formula, symmetry, case, method, remark, result, experimental value
amorphous Si0.63Ge0.26Nb0.11O2.055, -, -, r2SCAN+rVV10, a learned potential made the glass, vibrational entropy at 300 K 1.95 k_B per atom; energy of zero-point motion 94.2 meV per atom, -
face-centered cubic Gd, -, -, r²SCAN, -, hull distance 64 meV per atom; cohesive energy per atom 3.96 eV/atom; density of states at the Fermi energy 0.96 per eV per atom; unenhanced Sommerfeld coefficient γ 2.26 mJ/(mol K²); crystallographic density D_x 7.50 g/cm3, "Gd (P63/mmc): cohesive energy = 95 kcal/mol, or 4.12 eV per atom, density = 7.901 g/cm³ (298 K); Gd (α, P63/mmc): Sommerfeld coefficient = 4.48 mJ/(mol K²)"
SrZnCl4, I4_1/a, -, r2SCAN+rVV10, -, vibrational entropy at 50 K 29.4 J/(mol K); vibrational entropy at 100 K 83.4 J/(mol K); vibrational entropy at 200 K 165.0 J/(mol K); vibrational entropy at 298 K 220.2 J/(mol K); vibrational entropy at 600 K 321.6 J/(mol K); vibrational entropy at 1000 K 397.2 J/(mol K), -
Zr3NiIr2Zn2Al, Amm2, -, r²SCAN, -, hull distance 30 meV per atom; cohesive energy per atom 5.46 eV/atom; density of states at the Fermi energy 0.75 per eV per atom; unenhanced Sommerfeld coefficient γ 16.02 mJ/(mol K²); crystallographic density D_x 9.72 g/cm3; formation energy with SOC -0.736 eV/atom, -
BaLa5In6, P2/m, -, r²SCAN, -, hull distance 44 meV per atom; cohesive energy per atom 3.61 eV/atom; density of states at the Fermi energy 0.70 per eV per atom; unenhanced Sommerfeld coefficient γ 19.8 mJ/(mol K²); crystallographic density D_x 6.63 g/cm3, -
Mg3Fe2Ga, Fd-3m, -, r²SCAN, -, hull distance 43 meV per atom; cohesive energy per atom 2.93 eV/atom; density of states at the Fermi energy 0.39 per eV per atom; unenhanced Sommerfeld coefficient γ 5.52 mJ/(mol K²); crystallographic density D_x 4.07 g/cm3, -
ordered Zn3Ga0.5Al0.5, P4/mmm, -, r²SCAN, -, hull distance 49 meV per atom; cohesive energy per atom 1.86 eV/atom; density of states at the Fermi energy 0.27 per eV per atom; unenhanced Sommerfeld coefficient γ 2.52 mJ/(mol K²); crystallographic density D_x 6.78 g/cm3, -
TiPd3In2, Cmmm, -, r²SCAN, -, hull distance 4 meV per atom; cohesive energy per atom 4.23 eV/atom; density of states at the Fermi energy 0.37 per eV per atom; unenhanced Sommerfeld coefficient γ 5.22 mJ/(mol K²); crystallographic density D_x 9.76 g/cm3, -
BiMg2O2(PO4), Pnma, -, r²SCAN, -, "constant-volume heat capacity (Cv, 50 K) 29 J/(mol K); constant-volume heat capacity (Cv, 100 K) 69 J/(mol K); constant-volume heat capacity (Cv, 200 K) 136 J/(mol K); constant-volume heat capacity (Cv, 298 K) 175 J/(mol K); constant-volume heat capacity (Cv, 600 K) 223 J/(mol K); constant-volume heat capacity (Cv, 1000 K) 239 J/(mol K)", -
ScNbRu2, P4/mmm, -, r²SCAN, -, hull distance 9 meV per atom; cohesive energy per atom 6.35 eV/atom; density of states at the Fermi energy 0.24 per eV per atom; unenhanced Sommerfeld coefficient γ 2.32 mJ/(mol K²); crystallographic density D_x 8.80 g/cm3, -
Ir2Ni5Pt7Ag2, I-42m, -, PBEsol+DMFT, -, electronic specific heat coefficient 74.56 mJ/(mol K²), -
Zr4PtCu3, Pmm2, -, r²SCAN, -, hull distance 35 meV per atom; cohesive energy per atom 5.41 eV/atom; density of states at the Fermi energy 0.73 per eV per atom; unenhanced Sommerfeld coefficient γ 13.76 mJ/(mol K²); crystallographic density D_x 8.65 g/cm3; formation energy with SOC -0.391 eV/atom, -
CuAl with Zn on 4 of 10 Al sites, -, -, r²SCAN, -, ΔV/V on formation from the elements 0.963 %; heat of formation -0.191 eV/atom; formation energy relative to competing phases 0.0091 eV/atom, -
TiNbMn2, P4/mmm, -, r²SCAN, -, cohesive energy per atom 4.45 eV/atom; density of states at the Fermi energy 0.51 per eV per atom; unenhanced Sommerfeld coefficient γ 4.80 mJ/(mol K²); crystallographic density D_x 7.58 g/cm3, -
VSnSSe3, Cm, -, PBEsol+DMFT, -, electronic specific heat coefficient 46.620 mJ/(mol K²), -
La3Ga2Sn3, Cmcm, -, r²SCAN, -, hull distance 14 meV per atom; cohesive energy per atom 4.23 eV/atom; density of states at the Fermi energy 0.32 per eV per atom; unenhanced Sommerfeld coefficient γ 6.08 mJ/(mol K²); crystallographic density D_x 6.89 g/cm3; formation energy with SOC -0.827 eV/atom, -
Y2Au8Ga, Immm, -, r²SCAN, -, hull distance 47 meV per atom; cohesive energy per atom 4.05 eV/atom; density of states at the Fermi energy 0.33 per eV per atom; unenhanced Sommerfeld coefficient γ 8.7 mJ/(mol K²); crystallographic density D_x 14.05 g/cm3; formation energy with SOC -0.553 eV/atom, -
spinel MgTi2O4, -, +2% [001] uniaxial strain, PBEsol+DMFT, -, electronic specific heat coefficient 20.881 mJ/(mol K²), -
amorphous Si26As14Ge12Te48, -, -, r2SCAN+rVV10, a learned potential made the glass, vibrational entropy at 300 K 4.77 k_B per atom; energy of zero-point motion 30.8 meV per atom, -
KBS2, R-3c, -, r²SCAN, -, vibrational entropy at 50 K 18.8 J/(mol K); vibrational entropy at 100 K 46.8 J/(mol K); vibrational entropy at 200 K 88.4 J/(mol K); vibrational entropy at 298 K 118.4 J/(mol K); vibrational entropy at 600 K 178.8 J/(mol K); vibrational entropy at 1000 K 227.6 J/(mol K), -
HfTiNbSn, P4mm, -, PBEsol+DMFT, -, electronic specific heat coefficient 7.648 mJ/(mol K²), -
BaSrCa2Zn, P4/mmm, -, r²SCAN, -, hull distance 69 meV per atom; cohesive energy per atom 1.94 eV/atom; density of states at the Fermi energy 0.92 per eV per atom; unenhanced Sommerfeld coefficient γ 10.85 mJ/(mol K²); crystallographic density D_x 2.71 g/cm3, -
CaCo4Ge6, I-42m, -, r²SCAN, -, hull distance 4 meV per atom; cohesive energy per atom 4.25 eV/atom; density of states at the Fermi energy 0.33 per eV per atom; unenhanced Sommerfeld coefficient γ 8.6 mJ/(mol K²); crystallographic density D_x 7.15 g/cm3, -
NH4F·NH3, Pca2_1, -, r2SCAN+rVV10, -, "constant-volume heat capacity (Cv, 50 K) 20 J/(mol K); constant-volume heat capacity (Cv, 100 K) 46 J/(mol K); constant-volume heat capacity (Cv, 200 K) 80 J/(mol K); constant-volume heat capacity (Cv, 298 K) 100 J/(mol K); constant-volume heat capacity (Cv, 600 K) 141 J/(mol K); constant-volume heat capacity (Cv, 1000 K) 179 J/(mol K)", -
HfNi6Ga, P4/mmm, -, r²SCAN, -, hull distance 5 meV per atom; cohesive energy per atom 5.02 eV/atom; density of states at the Fermi energy 0.55 per eV per atom; unenhanced Sommerfeld coefficient γ 10.40 mJ/(mol K²); crystallographic density D_x 10.55 g/cm3; formation energy with SOC -0.387 eV/atom, -
ScMn2, Fd-3m, on the lattice of HoMn2, PBEsol+DMFT, -, electronic specific heat coefficient 20.979 mJ/(mol K²), -
Pd8Sb2Se, C2/m, -, r²SCAN, -, hull distance 58 meV per atom; cohesive energy per atom 4.01 eV/atom; density of states at the Fermi energy 0.37 per eV per atom; unenhanced Sommerfeld coefficient γ 9.7 mJ/(mol K²); crystallographic density D_x 10.61 g/cm3; formation energy with SOC -0.324 eV/atom, -
Y3Mg4, P6_3/m, -, r²SCAN, -, hull distance 86 meV per atom; cohesive energy per atom 2.77 eV/atom; density of states at the Fermi energy 0.81 per eV per atom; unenhanced Sommerfeld coefficient γ 13.30 mJ/(mol K²); crystallographic density D_x 3.16 g/cm3, -
CrPSe4, C2/m, -, r2SCAN+rVV10, -, vibrational entropy at 50 K 24.6 J/(mol K); vibrational entropy at 100 K 70.2 J/(mol K); vibrational entropy at 200 K 144.0 J/(mol K); vibrational entropy at 298 K 196.2 J/(mol K); vibrational entropy at 600 K 295.2 J/(mol K); vibrational entropy at 1000 K 370.8 J/(mol K), -
amorphous Hf0.52Sc0.48O0.704N0.704, -, -, r2SCAN+rVV10, a learned potential made the glass, vibrational entropy at 300 K 2.35 k_B per atom; energy of zero-point motion 68.1 meV per atom, -
amorphous Si0.78B0.13Ca0.09O1.581N0.176, -, -, r2SCAN+rVV10, a learned potential made the glass, vibrational entropy at 300 K 1.67 k_B per atom; energy of zero-point motion 105 meV per atom, -
Au6GaSb2, C2/m, -, r²SCAN, -, hull distance 88 meV per atom; cohesive energy per atom 3.15 eV/atom; density of states at the Fermi energy 0.35 per eV per atom; unenhanced Sommerfeld coefficient γ 7.38 mJ/(mol K²); crystallographic density D_x 12.62 g/cm3; formation energy with SOC 0.015 eV/atom, -